Computed values

Formula & Space group & Method & Result \\
\hline
MgMn(SeO4)2 & I-4m2 & HSE06 & calculated smallest direct gap 4.17 eV \\
TlGa$_3$F$_{12}$ & R-3m & HSE06 & calculated smallest direct gap 5.80 eV \\
AgHg$_2$GaTe$_4$ & Pmn2$_1$ & HSE06 & calculated smallest direct gap 0.66 eV \\
Na$_3$Cr$_2$NpSe$_6$ & C2/m & HSE06 & calculated smallest direct gap 1.41 eV \\
FeHfZrS$_5$ & P2$_1$/c & HSE06+D3 & calculated smallest direct gap 0.92 eV; theoretical density 4.86 g/cc \\
MgHfF$_6$ & Fm-3m & HSE06 & calculated smallest direct gap 9.73 eV; calculated electronic band gap E$_g$ with SOC included 9.73 eV \\
MgCdTe$_2$ & P-4m2 & HSE06 & calculated smallest direct gap 2.37 eV \\
Tl2Co3Cl8 & C2/m & r²SCAN+U+rVV10 & calculated smallest direct gap 2.80 eV; calculated electronic band gap E$_g$ with SOC included 2.78 eV \\